compound  symmetry  functional  result
CaRh$_{5}$Sb$_{2}$  No. 71  DFT-r2SCAN  E above hull 123 meV atom⁻¹; cohesive energy E$_{c}$ 4.70 eV per atom; DOS at E$_{F}$ 0.78 per eV per atom; bare Sommerfeld coefficient 14.64 mJ/(mol K²); volumetric mass density 9.07 g/cm^3; SOC-corrected formation energy -0.401 eV per atom
BaSiTeO6  P312  DFT-r2SCAN  vibrational entropy S$_{vib}$ at T = 50 K 13.5 J/(mol K); vibrational entropy S$_{vib}$ at T = 100 K 41.4 J/(mol K); vibrational entropy S$_{vib}$ at T = 200 K 100.8 J/(mol K); vibrational entropy S$_{vib}$ at T = 298 K 154.8 J/(mol K); vibrational entropy S$_{vib}$ at T = 600 K 282.6 J/(mol K); vibrational entropy S$_{vib}$ at T = 1000 K 389.7 J/(mol K)